DFT results

We ran r²SCAN on alpha-LaB₃O₆ and found that its total magnetic moment is 0.00 μB/formula unit. When VTa₂NbO₈ (Cmm2) is calculated with r2SCAN+rVV10 (remark: another spin order may be lower), the total magnetic moment is 3.93 μB/formula unit. We ran GGA-PBE on Sr4Fe3Au6In13 (P-6m2) (remark: another spin order may be lower) and found that its total magnetic moment is 6.99 μB/formula unit. When HfAuCoZn (F4̄3m) is calculated with SCAN (remark: not the ground state), the total magnetic moment is 1.85 μB/formula unit. When Fe₄GaB₄ (Immm) is calculated with r²SCAN, the total magnetic moment is 6.99 μB/formula unit. We ran vdW-DF-C09 on HfCrCN (P3m1) (remark: not the ground state) and found that its total magnetic moment is 1.09 μB/formula unit. When MnS₂O₆ (P2₁/c) is calculated with r²SCAN, the total magnetic moment is 0.00 μB/formula unit. When MnNiSTe (R3m) is calculated with r2SCAN+rVV10 (remark: other calculations of this phase find no net moment), the total magnetic moment is 3.60 μB/formula unit.